First-principles data

Formula, Space group, System, Functional, Remark, Surface energy γ [J/m²], lab value
GeLiO5Ta(110) slab, "C2/c, #15", "Ge-terminated, with LiO2 beneath", r2SCAN meta-GGA, -, 1.07, -
In2LiPb(112) slab, "P4/mmm, #123", -, r2SCAN meta-GGA, -, 0.43, -
AlB2Co5Zr2(001) slab, "P4/mbm, #127", -, r2SCAN meta-GGA, -, 2.67, -
Ba2O5Sc2(010) slab, "Pbam, #55", "O-terminated, with BaSc beneath", r2SCAN meta-GGA, -, 0.63, -
CuF3Tl(100) slab, "I4/mcm, #140", 11.9 Å film, HSE06 hybrid DFT, doubtful: it includes the strain energy of another functional's geometry, 0.17, -
bcc copper(321) slab, -, -, r2SCAN meta-GGA, -, 1.70, "Cu (fcc, Fm-3m): mean surface energy 1.75 J/m²"
G-phase Ge7Mg6Ni16(111) slab, -, no spin, r2SCAN meta-GGA, -, 1.59, -
In4AsP3, P-43m, (210) surface, r2SCAN meta-GGA, -, 0.90, -
PtTeY2(11-20) slab, "R3m, #160", 12.4 Å film, DFT-LDA, doubtful: it includes the strain energy of another functional's geometry, 1.15, -
Fe4Pt, I4/mmm, (118) surface, r2SCAN meta-GGA, -, 2.39, -
Al4Ta11(20-1) slab, "P2/m, #10", -, r2SCAN meta-GGA, -, 2.63, -
Cu2HgSe2SiTe2(100) slab, "C2, #5", -, r2SCAN+rVV10, may be polar, 0.71, -
CePt12(211) slab, "I4/mmm, #139", -, DFT (PBEsol), -, 1.72, -
H6RuSr2(110) slab, "Fm-3m, #225", 10.6 Å film, SevenNet-l3i5 (machine-learned potential), -, 0.42, -
FeSi-type osmium monosilicide(221) slab, "P2_13, #198", -, r2SCAN meta-GGA, may be polar, 2.54, -
B4Sc3Si(0001) slab, "P-6m2, #187", -, r2SCAN meta-GGA, -, 2.28, -